GaSiSe (space group No. 166) by DFT-HSE06 -> calculated minimum direct energy gap 1.59 eV
Na<sub>4</sub>Sr<sub>2</sub>SiAs<sub>4</sub> (space group No. 9) by DFT-HSE06 -> calculated minimum direct energy gap 1.26 eV, calculated fundamental gap including spin–orbit effects 1.21 eV, mass density 3.37 g/cc, energy relative to the most stable decomposition products -13 meV atom⁻¹
SrGe7N10 (space group Pc) by DFT-HSE06 -> calculated minimum direct energy gap 3.85 eV, calculated fundamental gap including spin–orbit effects 3.71 eV, mass density 4.87 g/cc, energy relative to the most stable decomposition products 33 meV atom⁻¹
CaGeS<sub>2</sub> (space group No. 11) by DFT-HSE06 -> calculated minimum direct energy gap 1.50 eV, calculated fundamental gap including spin–orbit effects 1.48 eV
farringtonite (Mg<sub>3</sub>(PO<sub>4</sub>)<sub>2</sub>) by GW (G₀W₀@r2SCAN) -> calculated minimum direct energy gap 8.98 eV, quasiparticle residue at the top of the valence band 0.82, Z factor at the conduction band edge 0.88
C<sub>22</sub>H<sub>8</sub>F<sub>14</sub>N<sub>2</sub>O<sub>4</sub> (space group No. 2) by DFT-HSE06 -> calculated minimum direct energy gap 2.95 eV, calculated fundamental gap including spin–orbit effects 2.76 eV
antifluorite K<sub>2</sub>Te by DFT-HSE06 -> calculated minimum direct energy gap 2.97 eV
HgMoO<sub>4</sub> (space group No. 15) by DFT-HSE06 -> calculated minimum direct energy gap 3.84 eV, calculated fundamental gap including spin–orbit effects 3.53 eV
RbRhAs2O7 (space group P-1) by DFT-HSE06 -> calculated minimum direct energy gap 3.38 eV, calculated fundamental gap including spin–orbit effects 3.34 eV
Er<sub>2</sub>H<sub>2</sub>I<sub>3</sub>Cl (space group No. 156) by DFT-HSE06 (remark: 4f levels left out) -> calculated minimum direct energy gap 4.19 eV, calculated fundamental gap including spin–orbit effects 3.72 eV, calculated minimum direct band gap with spin-orbit coupling 3.86 eV
MgZnGeO<sub>4</sub> (space group No. 91) by DFT-HSE06 -> calculated minimum direct energy gap 4.84 eV, calculated fundamental gap including spin–orbit effects 4.73 eV, mass density 5.23 g/cc, energy relative to the most stable decomposition products -6 meV atom⁻¹
Cs₂Cu₂S₄U (space group C2/m, #12) by r2SCAN+rVV10 -> calculated minimum direct energy gap 0.64 eV, calculated fundamental gap including spin–orbit effects 0.38 eV
CoPO<sub>4</sub> (space group No. 14) by r2SCAN+U -> calculated minimum direct energy gap 1.60 eV
CaSO<sub>4</sub>·2H<sub>2</sub>O (space group No. 15) by DFT-HSE06 -> calculated minimum direct energy gap 7.90 eV, calculated fundamental gap including spin–orbit effects 7.89 eV
C15H15N3O5S (space group P-1) by r2SCAN+rVV10 -> calculated minimum direct energy gap 3.99 eV
NdVO<sub>3</sub> (space group No. 2) by DFT-HSE06 (remark: 4f levels left out) -> calculated minimum direct energy gap 2.79 eV
Sr2YVO6 (space group C2/m) by DFT-r2SCAN -> calculated minimum direct energy gap 1.93 eV
C<sub>20</sub>H<sub>8</sub>F<sub>6</sub>O<sub>6</sub> (space group No. 2) by r2SCAN+rVV10 -> calculated minimum direct energy gap 3.89 eV
MgZn<sub>2</sub>Te<sub>3</sub> (space group No. 9) by DFT-HSE06 -> calculated minimum direct energy gap 2.52 eV
K<sub>3</sub>Li<sub>3</sub>MgBr<sub>8</sub> (space group No. 166) by DFT-HSE06 -> calculated minimum direct energy gap 5.46 eV, calculated fundamental gap including spin–orbit effects 5.27 eV, calculated minimum direct band gap with spin-orbit coupling 5.27 eV
CoMnCrO<sub>4</sub> (space group No. 91) by r2SCAN+U -> calculated minimum direct energy gap 0.55 eV